DFT results

Within r2SCAN + SOC, hole-type charge carriers in scandium oxysulfide [P-3m1, No. 164] is found to have a maximum PF/τ at 300 K of 15 ×10¹⁰ W/(m K² s), a maximum PF/τ at 600 K of 34 ×10¹⁰ W/(m K² s) and a maximum PF/τ at 900 K of 50 ×10¹⁰ W/(m K² s).

Within DFT-HSE06, the H interstitial in chalcopyrite ZnSiSb2 is found to have a (+/−) level relative to the valence band maximum of 0.39 eV and a (+/−) level's depth below the conduction band minimum of 0.78 eV.

MoSi2-type Al2Os (at T = 300 K) was studied in DFT-r2SCAN, where its 50% quantile of the κ_L-weighted phonon frequency distribution equals 93 cm^-1 and its 90% quantile of the κ_L-weighted phonon frequency distribution equals 291 cm^-1.

Rb2NaAgF6 [Fm-3m] was studied in DFT-r2SCAN, where its paramagnetic Curie temperature θ_p equals -36 K.

Within rMS-RPBEl, CoFe [R-3m, No. 166] is found to have an E_f of 0.01 eV per atom.

Within r2SCAN with HSE06 band edges, a vacancy on the As sublattice in Mg5BaAs4 [P-3m1, No. 164] (2d site at (1/3, 2/3, 0.39)) (remark: further charges may be stable) is found to have a luminescence band width at 300 K for capture of an electron by the defect with charge +2 of 0.37 eV.

SnCo4Sc [F-43m, No. 216] was studied in DFT-r2SCAN, where its average volume per atom equals 13.9 Å³/atom.

Within DFT-r2SCAN, Bi2Ga4In5 [C2/m, No. 12] is found to have a PDOS(E_F) of indium 5s orbitals per eV per atom of In of 0.12, a PDOS(E_F) of indium 5p orbitals per eV per atom of In of 0.20, a PDOS(E_F) of gallium 4s orbitals per eV per atom of Ga of 0.068, a PDOS(E_F) of gallium 4p orbitals per eV per atom of Ga of 0.23, a PDOS(E_F) of bismuth 6s orbitals per eV per atom of Bi of 0.031 and a PDOS(E_F) of bismuth 6p orbitals per eV per atom of Bi of 0.41.